rock-salt CaO in Fm-3m | DFT-HSE06 | energy given off in reacting with ice: 0.49 eV per molecule